## In8AsP3Sb4 (C2)
r2SCAN results
unit-cell volume: 974.6 Å³
number of formula units Z: 2

## HgHF (P4/nmm)
SevenNet-l3i5 (machine-learned potential) results
volume of the conventional unit cell (Z = 2): 73.73 Å³
volume per atom: 12.29 Å³

## Yb$_{2}$Pd$_{5}$Pt (I4/mmm)
PBEsol results
cell volume V (Z = 2): 263.5 Å³

## Ga$_{2}$TaN$_{2}$ (P6$_{3}$/mmc)
r²SCAN+rVV10 results
cell volume V: 144.6 Å³
number of atoms in the cell: 10

## SrMg$_{2}$In (P4/nmm)
r2SCAN results
unit cell volume: 240.2 Å³
number of formula units Z: 2

## Ir3Cu (P4/mmm)
r²SCAN+SOC results
unit cell volume (4 atoms): 54.55 Å³

## K2Si4O9 (P63/m)
BLYP results
unit-cell volume (30 atoms): 383.4 Å³

## BaFeON (I2$_{1}$2$_{1}$2$_{1}$)
r²SCAN+rVV10 results
volume of the conventional unit cell: 252.5 Å³
number of atoms in the cell: 16

## NaZn$_{2}$GaS$_{4}$ (I$\bar{4}$2m)
r2SCAN results
cell volume: 339.4 Å³
number of atoms in the cell: 16

## Na$_{2}$Li (P4/nmm)
r2SCAN results
volume of the conventional unit cell: 192.2 Å³
number of formula units Z: 2

## rock salt RbI
PET-OMAD-S (machine-learned potential) results
unit-cell volume: 388.1 Å³
number of formula units Z: 4

## BaFeIrAs$_{2}$ (I$\bar{4}$m2)
r2SCAN results
volume of the unit cell: 213.3 Å³
number of atoms in the cell: 10
volume per atom: 21.33 Å³